Calculations on SrCaTi2O6 (strontium calcium titanium oxide) (space group Fm-3m) with rigid-ion Morse (force field) yield a volume of the unit cell of 469.7 Å³ and a number of formula units Z of 4.
Calculations on intermetallic PtNiCu2Al4 (space group Pmmm) with PBE yield a volume of the unit cell of 107.6 Å³ and a number of atoms in the cell of 8.
With HSE06, we obtain for Sr3CaRu4P4 (strontium calcium ruthenium phosphide) (space group I4mm) a volume of the unit cell of 567.2 Å³ and a number of formula units Z of 2.
With rev-vdW-DF2, we obtain for BInN2 (space group Pmmn) a volume of the unit cell (Z = 2) of 90.78 Å³.
Calculations on ClF6HK2 (space group P-1) with HSE06 yield a volume of the unit cell (10 atoms) of 176.8 Å³.
Calculations on Ge2Si2TiW (space group P4mm) with LDA yield a volume of the unit cell (Z = 1) of 85.13 Å³ and a volume per atom of 14.19 Å³.
Calculations on Al3CN3Si (space group P3m1) with r²SCAN yield a volume of the unit cell (Z = 1) of 83.04 Å³.
Calculations on ZrNb2Al2 (space group P4/mbm) with r²SCAN yield a volume of the unit cell (Z = 2) of 181.0 Å³.